Ba2GaSnS5 [Cmc21, No. 36] was studied in r2SCAN+rVV10, where its electronic DOS at the Fermi energy equals 0.32 per eV per atom. Within r2SCAN, Nb2RuAu [P4/mmm, No. 123] is found to have an electronic DOS at the Fermi energy of 0.91 per eV per atom. Sr2AlIrO6 [Fm-3m] was studied in r2SCAN, where its electronic DOS at the Fermi energy equals 0.28 per eV per atom. CrRuRhGa [F-43m, No. 216] was studied in r2SCAN, where its electronic DOS at the Fermi energy equals 0.024 per eV per atom. Within r2SCAN+rVV10, KAg2SbBr8 [P-1] is found to have an electronic DOS at the Fermi energy of 0.32 per eV per atom. La2Rh3PdSn4 [P-4m2, No. 115] was studied in r2SCAN, where its electronic DOS at the Fermi energy equals 0.66 per eV per atom. Within r2SCAN, La3MgGa2 [P4/mmm, No. 123] is found to have an electronic DOS at the Fermi energy of 0.63 per eV per atom. VCrMnSi [F-43m] was studied in r2SCAN, where its electronic DOS at the Fermi energy equals 0.53 per eV per atom. Within r2SCAN, Rh4IrIn5 [P4/mmm, No. 123] is found to have an electronic DOS at the Fermi energy of 0.30 per eV per atom. Sc [R-3m, No. 166] was studied in r2SCAN, where its electronic DOS at the Fermi energy equals 0.78 per eV per atom. Within r2SCAN, Co4Ga3Sn [R-3m, No. 166] is found to have an electronic DOS at the Fermi energy of 0.28 per eV per atom. Within r2SCAN, Rb2GaTe3O12 [R-3m, No. 166] is found to have an electronic DOS at the Fermi energy of 0.33 per eV per atom. Ca3Mg2 [Fdd2, No. 43] was studied in r2SCAN, where its electronic DOS at the Fermi energy equals 0.90 per eV per atom. TbMnB4 [Pbam, No. 55] was studied in r2SCAN, where its electronic DOS at the Fermi energy equals 0.25 per eV per atom. Cu3Te2 [P21/m, No. 11] was studied in r2SCAN, where its electronic DOS at the Fermi energy equals 0.39 per eV per atom. Within r2SCAN, CoNi15Ge4 [P4/mmm] is found to have an electronic DOS at the Fermi energy of 0.54 per eV per atom. Within r2SCAN, Ta2W [P-3m1, No. 164] is found to have an electronic DOS at the Fermi energy of 0.95 per eV per atom. Ta3Mo2Pd [P4/mmm, No. 123] was studied in r2SCAN, where its electronic DOS at the Fermi energy equals 0.71 per eV per atom. Sb4As3Se [Pm, No. 6] was studied in r2SCAN+rVV10, where its electronic DOS at the Fermi energy equals 0.36 per eV per atom. Within r2SCAN, YbOs2P2 [I4/mmm, No. 139] is found to have an electronic DOS at the Fermi energy of 0.46 per eV per atom. TaNb12Pd3 [Pmmm, No. 47] was studied in r2SCAN, where its electronic DOS at the Fermi energy equals 1.05 per eV per atom. Within r2SCAN, Nb5Ir4Au [P4/mmm] is found to have an electronic DOS at the Fermi energy of 0.77 per eV per atom. LiAgBr3 [Cc] was studied in r2SCAN+rVV10, where its electronic DOS at the Fermi energy equals 0.37 per eV per atom. Ti3Cu4In [P4/mmm] was studied in r2SCAN, where its electronic DOS at the Fermi energy equals 0.56 per eV per atom. Within r2SCAN, Sc3RuIr2 [P-3m1, No. 164] is found to have an electronic DOS at the Fermi energy of 0.39 per eV per atom. Within r2SCAN, CaPtCuSi2 [I-4m2, No. 119] is found to have an electronic DOS at the Fermi energy of 0.42 per eV per atom. Within r2SCAN+rVV10, LaSn2Bi2 [Cmcm, No. 63] is found to have an electronic DOS at the Fermi energy of 0.56 per eV per atom. Within r2SCAN, Ba2Ag4AuZn3 [P-4m2, No. 115] is found to have an electronic DOS at the Fermi energy of 0.45 per eV per atom. Ni3Rh4Si [I4/mmm, No. 139] was studied in r2SCAN, where its electronic DOS at the Fermi energy equals 0.83 per eV per atom. Within r2SCAN, Sc2HfCo3 [P-3m1, No. 164] is found to have an electronic DOS at the Fermi energy of 0.37 per eV per atom. Within r2SCAN, Hf2MnNi9 [P4/mmm, No. 123] is found to have an electronic DOS at the Fermi energy of 0.39 per eV per atom. La4SiBi2 [I-42d, No. 122] was studied in r2SCAN+rVV10, where its electronic DOS at the Fermi energy equals 0.66 per eV per atom.